Simulation summary

Rh5SbSc2 in No. 55 was studied in DFT (r2SCAN), where its interband ε2 at 3 eV equals 18 and its interband ε2 at 5 eV equals 10.
CaSbF5 in C2/c was studied in DFT (r2SCAN), where its VB1–VB2 splitting equals 0.08 eV.
Within DFT (PBEsol), LuN4Ta2Y in No. 187 (2/2 SL) is found to have a formation enthalpy of -1.69 eV per atom.
Within DFT (r2SCAN), La2Zn12Al5 in R-3m is found to have a reflectance at 450 nm of 69 %, a reflectance at 550 nm of 71 %, a reflectance at 633 nm of 70 % and a reflectance at 650 nm of 69 %.
Within DFT (r2SCAN), Ba2InO6Re in No. 225 is found to have a DOS at EF with SOC of 0.41 per eV per atom.
A neutral Zr monovacancy in Se2Si2TiZr in No. 99 (vs. pure elements, 48 atoms/cell) was studied in hybrid DFT (HSE06) (remark: doubtful: it includes the strain energy of another functional's geometry), where its formation energy equals 5.24 eV.
Within DFT (r2SCAN), W2Mn2Fe2GaAl in P-4m2 is found to have a principal EFG component Vzz at the Mn site of 1.76 ×10²¹ V/m², an EFG asymmetry parameter η at the Mn site of 0.31, an abs(CQ) for Mn of 14.1 MHz, a highest NQR transition frequency for Mn of 4.14 MHz, a principal EFG component Vzz at the Fe site of -0.58 ×10²¹ V/m² and an EFG asymmetry parameter η at the Fe site of 0.34.
ZnGaAlTeSe3 in P1 (at 300 K) was studied in r²SCAN+rVV10, where its ω at 50% κph accumulation equals 39 cm⁻¹ and its ω at 90% κph accumulation equals 75 cm⁻¹.
Within DFT (r2SCAN), NbRh6Ta in No. 123 (ε_biax = -3% in the (001) plane) is found to have a density of electronic states g(E) within roughly 0.2 eV on either side of the Fermi level of 0.501 states/eV per atom, a strain energy Es of 42.50 meV atom⁻¹ and an avg. in-plane stress (+ = tension) of -16.27 GPa.
bilayer Bi2Se3 was studied in r²SCAN+rVV10 (remark: this method failed a lab check: work of separation), where its work of separation equals 0.29 J m⁻².
Within hybrid DFT (HSE06), SrNi2(AsO4)2·2H2O in No. 12 is found to have a computed smallest direct gap of 5.01 eV.
As3Ge2SeY6 in No. 12 was studied in DFT (r2SCAN), where its ρλ product along the least favorable axis equals 66.0 ×10⁻¹⁶ Ω m².